DFT results

Ho5 Ni2 Sb1 (I4/mcm, #140) by r2SCAN → bandwidth of hyperbolic dispersion 0.00 eV, average interband ε₂ between 800 and 2500 nm 38
Se1 Te2 Zn3 (Cc, #9) by Stillinger-Weber (force field) → compression modulus 69 GPa
YCrPaO6 (P312) by HSE06 → calculated E$_{g}$ 2.08 eV
In2 Pd3 (P$\bar{3}$m1, #164) by PBEsol → DOS within ~0.2 eV of E$_{F}$ 0.472 states/eV per atom, direction-averaged ω$_{p}$ 6.569 eV, bare in-plane plasma frequency ω$_{p}$,ab 6.731 eV, Drude plasma energy ħω_p along the c axis 6.232 eV, orientation-averaged ρλ product 9.998 10⁻¹⁶ Ω m², basal-plane ρλ 9.314 10⁻¹⁶ Ω m²
K5V3Cl12 (P-62m) by r²SCAN+U+rVV10 → saturation magnetization 0.18 T, Fermi-level spin polarization 100 %
In2 Si1 Te1 (I$\bar{4}$2d, #122) by HSE06+D3 → net spin moment 0.00 μ_B/atom
Hf1 Ni3 Si2(11$\bar{3}$) (C2/m, #12) by r2SCAN → hydrogen adsorption energy calculated with the r²SCAN functional -0.83 eV, sulfur adsorption energy calculated with the r²SCAN functional -2.497 eV, r2SCAN adsorption energy of H relative to that of S 1.67 eV
1L-MoS$_{2}$ in contact with Ta(111) by r²SCAN+rVV10 → unrelaxed work of separation W$_{sep}$ 2.142 J/m², vertical separation d$_{z}$ at the interface 1.889 Å, WF of the contact 3.895 eV, ΔE$_{vac}$ on adding the sheet 0.846 eV
K2SrCr2O8 (R-3m), electrons by HSE06+SOC → Seebeck coefficient S at T = 600 K and doping concentration 1e+18 cm⁻³ -792 μV K⁻¹, Seebeck coefficient S at T = 600 K and doping concentration 1e+19 cm⁻³ -594 μV K⁻¹, Seebeck coefficient S at T = 600 K and doping concentration 1e+20 cm⁻³ -396 μV K⁻¹, Seebeck coefficient S at T = 600 K and doping concentration 1e+21 cm⁻³ -198 μV K⁻¹
epsilon-Zn(OH)$_{2}$, temperature: 300 K by r2SCAN → a-axis lattice thermal conductivity of a single 100 nm grain 3.5 W/mK, grain-interior phonon thermal conductivity parallel to b at 100 nm grain size 3.7 W/mK, intragrain lattice thermal conductivity along c for a grain size of 100 nm 3.5 W/mK
Br8 Cs1 Pa1 Tl2 (P2/m, #10) by HSE06 → calculated minimum direct band gap 2.19 eV, calculated band gap with SOC 1.97 eV, calculated direct band gap with SOC 2.01 eV
As4 Pt4 Ti3 (I$\bar{4}$2m, #121) by r2SCAN → average atomic basin volume of titanium from Bader analysis 10.1 Å^3, average atomic basin volume of platinum from Bader analysis 23.4 Å^3, average atomic basin volume of arsenic from Bader analysis 21.0 Å^3